Calculations on CrNbO4 (Pnc2) with GGA-PBE yield a volume of the conventional unit cell (12 atoms) of 131.2 Å³.
Calculations on HfGeSi4N8 (Pm) with GFN1-xTB (tight binding) yield a unit cell volume (14 atoms) of 170.5 Å³ and a volume per atom of 12.18 Å³.
Calculations on NiPd₂PtSi₃Ge (Pm, no. 6) with GGA-PBE yield a unit cell volume (8 atoms) of 119.7 Å³.
Calculations on BeRbP (P6₃/mmc, no. 194) with LAK yield a unit-cell volume (Z = 2) of 135.3 Å³ and a volume per atom of 22.55 Å³.